Simulation summary

According to r2SCAN+rVV10 shifted to the HSE06 gap, Ba6BiSb2P in P21/c has a calculated onset energy in excess of the band gap E$_{g}$ of 0.17 eV, a photon energy at which the direct absorption coefficient reaches 10 μm⁻¹ of 1.84 eV, a direct absorption coefficient at 589 nm of 22 per μm and an ideal solar cell efficiency for a 0.5 μm thick absorber with direct absorption only of 28.7 %.

At the r2SCAN shifted to the HSE06 gap level, orthorhombic GdCuO$_{3}$ in Pnma, No. 62 shows a calculated onset energy in excess of the band gap E$_{g}$ of 0.17 eV, a photon energy at which the direct absorption coefficient reaches 10 μm⁻¹ of 1.91 eV, a direct absorption coefficient at 589 nm of 21 per μm and an ideal solar cell efficiency for a 0.5 μm thick absorber with direct absorption only of 26.7 %.

According to r2SCAN+rVV10 shifted to the HSE06 gap, monoclinic K$_{2}$HgAuCl$_{6}$ in C2/m, No. 12 has a calculated onset energy in excess of the band gap E$_{g}$ of 0.04 eV, a photon energy at which the direct absorption coefficient reaches 10 μm⁻¹ of 1.58 eV, a direct absorption coefficient at 589 nm of 0.00 per μm and an ideal solar cell efficiency for a 0.5 μm thick absorber with direct absorption only of 12.9 %.

According to r2SCAN shifted to the HSE06 gap, orthorhombic YVPt$_{2}$Sn$_{2}$ in Pmn2$_{1}$, No. 31 has a calculated onset energy in excess of the band gap E$_{g}$ of 0.44 eV, a photon energy at which the direct absorption coefficient reaches 10 μm⁻¹ of 1.42 eV, a direct absorption coefficient at 589 nm of 57 per μm and an ideal solar cell efficiency for a 0.5 μm thick absorber with direct absorption only of 18.7 %.